Computed values

1. CsCl-type RhIn (Pm-3m, No. 221), T = 300 K: DFT-r2SCAN median MFP of heat-carrying phonons 10 nm, median phonon group velocity (heat-carrying modes) 2.0 km/s, median τ_ph (heat carriers) 5.3 ps
2. CaBi2SnO8 (Cmmm, No. 65), T = 600 K: DFT-r2SCAN median MFP of heat-carrying phonons 23 nm, median phonon group velocity (heat-carrying modes) 3.0 km/s, median τ_ph (heat carriers) 7.7 ps
3. chrysoberyl (BeAl2O4), T = 600 K: DFT-r2SCAN median MFP of heat-carrying phonons 17 nm, median phonon group velocity (heat-carrying modes) 6.3 km/s, median τ_ph (heat carriers) 2.4 ps
4. CsNi2F6 (Fd-3m, No. 227), T = 300 K: r2SCAN+U median MFP of heat-carrying phonons 1.8 nm, median phonon group velocity (heat-carrying modes) 2.0 km/s, median τ_ph (heat carriers) 1.1 ps
5. orpiment (As2S3) (P2_1/c, No. 14), T = 600 K: r2SCAN+rVV10 median MFP of heat-carrying phonons 11 nm, median phonon group velocity (heat-carrying modes) 1.9 km/s, median τ_ph (heat carriers) 5.3 ps
6. BaCaGaF7 (P2/c, No. 13), T = 300 K: DFT-r2SCAN median MFP of heat-carrying phonons 11 nm, median phonon group velocity (heat-carrying modes) 2.1 km/s, median τ_ph (heat carriers) 4.6 ps
7. Sr2FeF6 (P21/c), at 300 K: r2SCAN+U median MFP of heat-carrying phonons 11 nm, median phonon group velocity (heat-carrying modes) 2.1 km/s, median τ_ph (heat carriers) 4.5 ps
8. scheelite LiYF4, T = 300 K: DFT-r2SCAN median MFP of heat-carrying phonons 31 nm, median phonon group velocity (heat-carrying modes) 2.8 km/s, median τ_ph (heat carriers) 9.2 ps
9. SrCaLaSbO6 (Pc, No. 7), T = 300 K: DFT-r2SCAN median MFP of heat-carrying phonons 54 nm, median phonon group velocity (heat-carrying modes) 3.2 km/s, median τ_ph (heat carriers) 12 ps
10. TlTbTe2 (R-3m, No. 166), T = 300 K: r2SCAN+rVV10 median MFP of heat-carrying phonons 17 nm, median phonon group velocity (heat-carrying modes) 1.4 km/s, median τ_ph (heat carriers) 11 ps
11. CrSbO4 (Cmmm, No. 65), T = 300 K: r2SCAN+U median MFP of heat-carrying phonons 93 nm, median phonon group velocity (heat-carrying modes) 4.2 km/s, median τ_ph (heat carriers) 22 ps
12. LaY(AsO4)2 (I-4, No. 82), T = 300 K: DFT-r2SCAN median MFP of heat-carrying phonons 27 nm, median phonon group velocity (heat-carrying modes) 3.1 km/s, median τ_ph (heat carriers) 7.0 ps
13. FeIn2TeSe3 (P1, No. 1), T = 600 K: r2SCAN+rVV10 median MFP of heat-carrying phonons 26 nm, median phonon group velocity (heat-carrying modes) 1.8 km/s, median τ_ph (heat carriers) 14 ps
14. MnTeO3 (Pnma, No. 62), T = 300 K: r2SCAN+U median MFP of heat-carrying phonons 13 nm, median phonon group velocity (heat-carrying modes) 2.4 km/s, median τ_ph (heat carriers) 4.5 ps
15. Ca2PdO4 (Pbam, No. 55), T = 600 K: DFT-r2SCAN median MFP of heat-carrying phonons 12 nm, median phonon group velocity (heat-carrying modes) 3.5 km/s, median τ_ph (heat carriers) 3.2 ps
16. In2O(PO4) (P-1), at 600 K: DFT-r2SCAN median MFP of heat-carrying phonons 15 nm, median phonon group velocity (heat-carrying modes) 2.7 km/s, median τ_ph (heat carriers) 5.2 ps
17. K2YbMgBi2 (P-4m2), at 600 K: r2SCAN+rVV10 median MFP of heat-carrying phonons 19 nm, median phonon group velocity (heat-carrying modes) 1.4 km/s, median τ_ph (heat carriers) 12 ps
18. Ag4SnP10 (R3m, No. 160), T = 300 K: DFT-r2SCAN median MFP of heat-carrying phonons 53 nm, median phonon group velocity (heat-carrying modes) 2.3 km/s, median τ_ph (heat carriers) 17 ps
19. GdMnGe2O7 (Cmme, No. 67), T = 600 K: r2SCAN+U median MFP of heat-carrying phonons 20 nm, median phonon group velocity (heat-carrying modes) 2.9 km/s, median τ_ph (heat carriers) 5.8 ps
20. Cs3BiSe3 (P2_13, No. 198), T = 300 K: r2SCAN+rVV10 median MFP of heat-carrying phonons 9.6 nm, median phonon group velocity (heat-carrying modes) 0.95 km/s, median τ_ph (heat carriers) 7.2 ps
21. In2SiO5 (Pnnm, No. 58), T = 300 K: DFT-r2SCAN median MFP of heat-carrying phonons 62 nm, median phonon group velocity (heat-carrying modes) 2.7 km/s, median τ_ph (heat carriers) 18 ps
22. half-Heusler TiRhSb, T = 600 K: DFT-r2SCAN median MFP of heat-carrying phonons 49 nm, median phonon group velocity (heat-carrying modes) 2.7 km/s, median τ_ph (heat carriers) 14 ps
23. ScZr3Sb2 (I4mm, No. 107), T = 300 K: DFT-r2SCAN median MFP of heat-carrying phonons 27 nm, median phonon group velocity (heat-carrying modes) 2.5 km/s, median τ_ph (heat carriers) 10 ps
24. Cu2ZnO3 (Pmmn, No. 59), T = 300 K: DFT-r2SCAN median MFP of heat-carrying phonons 30 nm, median phonon group velocity (heat-carrying modes) 2.7 km/s, median τ_ph (heat carriers) 12 ps
25. BeSnAsP (I212121), at 300 K: DFT-r2SCAN median MFP of heat-carrying phonons 350 nm, median phonon group velocity (heat-carrying modes) 2.7 km/s, median τ_ph (heat carriers) 110 ps
26. Cu2HgSnSe2S2 (Fmm2, No. 42), T = 300 K: DFT-r2SCAN median MFP of heat-carrying phonons 48 nm, median phonon group velocity (heat-carrying modes) 1.7 km/s, median τ_ph (heat carriers) 27 ps
27. Sr2GeAsN (P21/m), at 300 K: DFT-r2SCAN median MFP of heat-carrying phonons 15 nm, median phonon group velocity (heat-carrying modes) 2.1 km/s, median τ_ph (heat carriers) 7.1 ps
28. RbLaMo2O8 (P4/nnc, No. 126), T = 600 K: DFT-r2SCAN median MFP of heat-carrying phonons 5.1 nm, median phonon group velocity (heat-carrying modes) 2.0 km/s, median τ_ph (heat carriers) 2.3 ps
29. Ba3InRhO6 (R-3c, No. 167), T = 300 K: DFT-r2SCAN median MFP of heat-carrying phonons 31 nm, median phonon group velocity (heat-carrying modes) 2.6 km/s, median τ_ph (heat carriers) 11 ps
30. La3MnFeS7 (P63), at 300 K: DFT-r2SCAN median MFP of heat-carrying phonons 46 nm, median phonon group velocity (heat-carrying modes) 2.3 km/s, median τ_ph (heat carriers) 14 ps
31. InGa2N3 (Cc, No. 9), T = 600 K: DFT-r2SCAN median MFP of heat-carrying phonons 99 nm, median phonon group velocity (heat-carrying modes) 3.5 km/s, median τ_ph (heat carriers) 26 ps
32. Ca2MgBi2 (Cmc21), at 300 K: r2SCAN+rVV10 median MFP of heat-carrying phonons 26 nm, median phonon group velocity (heat-carrying modes) 1.6 km/s, median τ_ph (heat carriers) 14 ps